Computed values

Within r²SCAN shifted to the HSE06 gap, Na9O2Br3 [#164] is found to have a refractive index for 589 nm light polarised normal to the c axis of 1.28 and a refractive index for 589 nm light polarised parallel to the c-axis of 2.12.
PbC4NH5S2 [#2] was studied in r²SCAN shifted to the HSE06 gap with spin–orbit coupling, where its refractive index at 589 nm for light polarized at 39° to b equals 2.15, its refractive index for 589 nm light polarised at an angle of 18° to the a-axis equals 2.42 and its n(589 nm) at 38° from c equals 2.55.
Within r²SCAN+rVV10 shifted to the HSE06 gap, BaLaAuS3 [#62] is found to have a refractive index along the a axis at 589 nm of 2.74, a n_b(589 nm) of 2.78 and a refractive index for 589 nm light polarised parallel to the c-axis of 2.68.
Within r²SCAN shifted to the HSE06 gap, BaCd(SO4)2 [C2/m] is found to have a refractive index for 589 nm light polarised at an angle of 5° to the a-axis of 1.61, a n_b(589 nm) of 1.63 and an index of refraction at 589 nm almost perpendicular to the ab-plane of 1.65.
Within r²SCAN+rVV10 shifted to the HSE06 gap, C5H4ClNO2 [#14] is found to have a refractive index along the a axis at 589 nm of 1.77, a n_b(589 nm) of 1.88 and a refractive index at 589 nm normal to the ab plane of 1.97.
Na3Cu2O4 [P21/c] was studied in r²SCAN shifted to the HSE06 gap, where its n(589 nm) at 5° from c equals 1.73, its index of refraction at 589 nm approximately perpendicular to the bc-plane equals 2.38 and its n_b(589 nm) equals 3.03.
BaCuCoF6 [#5] was studied in r²SCAN+U shifted to the HSE06 gap, where its n(589 nm) at 34° from c equals 1.48, its refractive index for 589 nm light polarised at an angle of 37° to the a-axis equals 1.51 and its n_b(589 nm) equals 1.52.
K8Cr4UO18(NO3)2 [P-1] was studied in r²SCAN shifted to the HSE06 gap, where its refractive index at 589 nm for light polarized at 51° to b equals 1.78, its refractive index for 589 nm light polarised at an angle of 28° to the a-axis equals 1.84 and its n(589 nm) at 22° from c equals 1.85.